Simulation summary

* YCrSeO6 in P-31c: r2SCAN+U shear modulus 84.2 GPa, Young's modulus 217 GPa, Poisson ratio 0.29, density 5.09 g/cm³, hydrostatic bulk modulus 167 GPa, universal anisotropy index 0.57
* Ru2 Sc8 Zn1 in Imm2, orthorhombic: r2SCAN shear modulus 26.9 GPa, Young's modulus 72.9 GPa, Poisson ratio 0.35, density 4.61 g/cm³, hydrostatic bulk modulus 81.8 GPa, universal anisotropy index 0.82